DFT results

derived from HSE06+D3, and from the Bethe-Salpeter equation (on r²SCAN's bands, from G0W0's gap), with any spin-orbit correction gives C₆ON₄ [P2₁/c] an optical gap (first bright exciton, SOC-corrected) of 6.30 eV.